With r2SCAN with HSE06 band edges, we obtain for In on Sn's site in Ta2RuPtSn2 (I-42d) a (-1/0) CTL above the VBM of 0.02 eV and a (-1/0) CTL below the CBM of 1.43 eV. Calculations on Rb2SeCl4IBr (I4mm) (-1.2% biaxial strain in the (110) plane) with PBEsol yield an orientationally averaged electronic relative permittivity ε$_r$,∞ of 4.427 and an isotropically averaged refractive index n(λ → ∞) of 2.104. With CHGNet 0.3.0 (machine-learned potential), we obtain for α-PbBiVO$_5$ (under 2.5 GPa) a volume of 15.6 Å³ per atom. With r2SCAN, we obtain for tetragonal Ni$_7$InAs$_2$ (I4/mmm, #139) a hyperbolic bandwidth of 0.00 eV and a mean imaginary part of the interband dielectric function from 800 to 2500 nm of 47. With rev-vdW-DF2, we obtain for tetragonal Mo$_4$Cu (I4/m, #87) a density of states within about 0.2 eV of the Fermi energy of 0.885 states/eV per atom. Calculations on a (11$\bar{2}$0) slab of rhombohedral Tl$_2$MnSnCl$_6$ (R$\bar{3}$, #148) (3.7 Å slab) with HSE06 (remark: not the ground state) yield a surface formation energy of 0.19 J m⁻². With r2SCAN+rVV10, we obtain for monoclinic Y$_7$ScO$_{12}$ (C2/c, #15) a crystallographic density D$_x$ of 4.95 g cm⁻³, a formation energy ΔE$_{cp}$ relative to the most competing phases of 14 meV per atom and a cohesive energy of 7.35 eV per atom. With r2SCAN, we obtain for monoclinic CsRbTl$_2$Hg$_2$S$_4$ (P2, #3) a ΔE$_f$ of -0.68 eV per atom. Calculations on monoclinic Mg$_3$ZnSe$_2$Te$_2$ (C2, #5) with PBEsol+D3(BJ) (remark: doubtful: it includes the strain energy of another functional's geometry) yield a ΔE$_f$ of -0.80 eV per atom. With diffusion Monte Carlo on cohesion (with LDA's fixed nodes), we obtain for rhombohedral ordered Ba$_{0.2}$Sr$_{0.8}$O (R$\bar{3}$m, #166) a diffusion Monte Carlo cohesive energy of 5.12 eV per atom. Calculations on Fe4Pt5 (I4/mmm) with EAM (force field) yield a volume of 13.0 Å³ per atom. With r2SCAN, we obtain for tetragonal Co$_3$AuAl$_4$ (P4/mmm, #123) a reflectance at 450 nm of 45 %, a reflectance at 550 nm of 41 %, a reflectance at 633 nm of 36 % and a reflectance at 650 nm of 36 %. With r2SCAN, we obtain for rhombohedral Y$_3$MgN (R$\bar{3}$c, #167) a ρλ product along the least favorable axis of 85.2 ×10⁻¹⁶ Ω m². With HSE06 + spin-orbit coupling, we obtain for CaAl2Si2-type BaMg$_2$As$_2$ (P$\bar{3}$m1, #164) an intrinsic Seebeck coefficient at 900 K with DOS scattering of -154 μV K⁻¹. With r2SCAN, we obtain for hexagonal Zr$_3$Ti$_2$Ni$_3$ (P6$_3$/mcm, #193) a log-log slope of magnetic moment versus volume of 2.71 and a bulk modulus B of 135 GPa. With r2SCAN, we obtain for tetragonal Sr$_2$MgAg$_4$Ge$_3$ (P$\bar{4}$m2, #115) a modulus of rigidity of 25.2 GPa, a Young's modulus E of 66.5 GPa, a Poisson's ratio of 0.32, a crystallographic density D$_x$ of 6.37 g cm⁻³, a bulk modulus B of 61.7 GPa and a universal anisotropy index A^U of 0.30. With r2SCAN, we obtain for cubic LiScIrSb (F$\bar{4}$3m, #216) an energy above the ground-state hull of 37 meV per atom, a cohesive energy of 4.70 eV per atom, a crystallographic density D$_x$ of 9.20 g cm⁻³ and a formation enthalpy with spin-orbit coupling of -0.870 eV per atom. Calculations on rhombohedral BaScB$_2$O$_6$ (R$\bar{3}$, #148) (-2% strain applied along the [1$\bar{1}$00] axis) with LDA yield a density of states within about 0.2 eV of the Fermi energy of 0.494 states/eV per atom. With r2SCAN, we obtain for monoclinic Pd$_8$Sb$_2$Te (C2/m, #12) a ρλ product along the least favorable axis of 29.5 ×10⁻¹⁶ Ω m². With r2SCAN+rVV10, we obtain for F$\bar{4}$3m NdPdBi(100) with a Fm$\bar{3}$m PbS(100) overlayer a separation work of 0.953 J m⁻², a d$_{min}$ (film–substrate) of 2.49 Å and an interface dipole potential step ΔV of -0.108 eV. Calculations on monoclinic Ca$_3$Si$_2$P$_4$ (P2$_1$/c, #14) with AMSET without the carriers' screening of phonons (r2SCAN's bands fitted to HSE06's, with spin-orbit coupling) yield a relative contribution of polar optical phonons to hole scattering in the pure crystal at 600 K of 98 %, an AMSET peak σS² along the most favorable axis divided by σS² along the least favorable axis at equal p-type doping and 600 K of 1.9, a peak thermoelectric power factor (PF) for holes along the most favorable axis calculated with AMSET at 600 K of 5.6 μW/(cm K²), a σ (p = 10¹⁹ cm⁻³, 600 K, AMSET) of 24 S/cm and a hole mobility at p = 10¹⁹ cm⁻³ and 600 K (AMSET) of 15 cm2/V·s. With HSE06 + spin-orbit coupling, we obtain for Bi2SeS2 (Immm) an undoped c-axis Seebeck coefficient at 300 K of -145 μV K⁻¹, an undoped c-axis Seebeck coefficient at 600 K of -200 μV K⁻¹ and an undoped c-axis Seebeck coefficient at 900 K of -221 μV K⁻¹. Calculations on non-crystalline 85.1ZnO–14.9Ga$_2$O$_3$ (mol%) with r2SCAN+rVV10 (remark: a learned potential made the glass) yield a constant-volume specific heat (harmonic approximation, 100 K) of 0.234 kJ/(kg K), a constant-volume specific heat (harmonic approximation, 150 K) of 0.330 kJ/(kg K), a constant-volume specific heat (harmonic approximation, 200 K) of 0.403 kJ/(kg K), a constant-volume specific heat (harmonic approximation, 250 K) of 0.457 kJ/(kg K), a constant-volume specific heat (harmonic approximation, 300 K) of 0.495 kJ/(kg K) and a constant-volume specific heat (harmonic approximation, 400 K) of 0.543 kJ/(kg K). With r2SCAN, we obtain for tetragonal Co$_2$CrAl (P4/mmm, #123) a volume of 11.4 Å³ per atom. Calculations on cubic AcCd (Pm$\bar{3}$m, #221) with r2SCAN yield an Ac 6d PDOS at E$_F$ (states/eV/Ac atom) of 1.58, an Ac 5f PDOS at E$_F$ (states/eV/Ac atom) of 0.20 and a Cd 4d PDOS at E$_F$ (states/eV/Cd atom) of 0.020. Calculations on rhombohedral Rb$_4$PtAs$_2$ (R$\bar{3}$m, #166) with rSCAN (remark: doubtful: it includes the strain energy of another functional's geometry) yield a ΔE$_f$ of -0.46 eV per atom. With HSE06, we obtain for PrYbSe3 (Cmcm) (remark: 4f levels left out) a calculated band gap of 1.10 eV. Calculations on a (110) slab of cubic RbKBi$_2$O$_6$ (Fm$\bar{3}$m, #225) with r2SCAN yield a work function φ of 6.77 eV. Calculations on monoclinic Ga$_2$Ti$_2$O$_7$ (C2/c, #15) with r2SCAN yield a bulk modulus K of 105 GPa. Calculations on orthorhombic BaYScO$_4$ (Pnma, #62) with r2SCAN yield an electron density-of-states effective mass of 2.0 m_0, an effective conduction band density of states (300 K) of 7.2e+19 cm^-3, a ΔE to next CB of 0.00 eV, an effective mass (holes) of 2.3 m_0, a hole DOS mass m$_{dh}$ of 5.7 m_0 and a hole effective density of states (Nv) at 300 K of 3.4e+20 cm^-3. With r2SCAN+rVV10, we obtain for Pnma SrHfO3(010) on Amm2 BaTiO3(100) a separation work of 3.10 J m⁻², a d$_{min}$ (film–substrate) of 1.92 Å and an interface dipole potential step ΔV of -2.79 eV. Calculations on hexagonal LiMnBO$_3$ (P$\bar{6}$, #174) with r2SCAN+U shifted to the HSE06 gap yield a n(0) of 1.71, a high-frequency dielectric constant ε$_∞$ of 2.93, a n at 589 nm of 1.73, a zero-frequency electronic birefringence Δn(0) of 0.038, a Δn at 589 nm of 0.040 and an Abbe number (ν$_d$) of 50.